Simulation summary

We ran DFT-HSE06 on Na5TaWSe8 (P-4) and found that its theoretical band gap is 1.81 eV. We ran r2SCAN+rVV10 on VSe3 (P21/m) and found that its theoretical band gap is 0.00 eV. We ran DFT-HSE06 on the (001) surface of MnNi2 (I41/amd) (16.2 Å film) and found that its theoretical band gap is 0.00 eV. When NaLiTeO4 (I-4) (+2.4% uniaxial strain along [110], other dimensions held) is calculated with PBEsol+D3(BJ) (remark: doubtful: it relaxed to a cell whose proportions differ from the given one's by over 8%), the theoretical band gap is 2.79 eV.